At the DFT-r2SCAN level, Ta3Cr8Al (P3m1) shows an EFG tensor eigenvalue V_zz for Al of 0.01 ×10²¹ V/m².
At the DFT-r2SCAN level, CaZn2IrO6 (C2/c) shows an EFG tensor eigenvalue V_zz for Ca of 3.23 ×10²¹ V/m², a quadrupole asymmetry parameter for calcium of 0.53, an abs(C_Q) for Ca of 3.19 MHz, a highest Ca NQR frequency of 0.664 MHz, an EFG tensor eigenvalue V_zz for Zn of 3.66 ×10²¹ V/m² and a quadrupole asymmetry parameter for zinc of 0.71.